{"compound": "Fe2Ni3Ir", "space_group": "P2_1/m", "method": "r²SCAN + SOC", "magnetic anisotropy constant K [MJ/m³]": 2.74, "anisotropy energy E_ani [meV per magnetic atom]": 0.24, "μ₀H_a [T]": 4.6, "dimensionless magnetic hardness (κ)": 1.23, "theoretical limit of the magnetic energy product (BH)_max [kJ/m³]": 450, "net spin magnetization [T]": 1.50}
{"compound": "RbPbCrCl6", "space_group": "P312", "method": "r²SCAN + SOC", "magnetic anisotropy constant K [MJ/m³]": 0.013, "anisotropy energy E_ani [meV per magnetic atom]": 0.023}
{"compound": "MgNiRh4Al2", "space_group": "P4/mmm", "method": "r²SCAN + SOC", "magnetic anisotropy constant K [MJ/m³]": -0.19, "anisotropy energy E_ani [meV per magnetic atom]": -0.12, "net spin magnetization [T]": 0.25}
{"compound": "Mg3VIr4", "space_group": "P4/mmm", "method": "r²SCAN + SOC", "magnetic anisotropy constant K [MJ/m³]": 0.58, "anisotropy energy E_ani [meV per magnetic atom]": 0.42}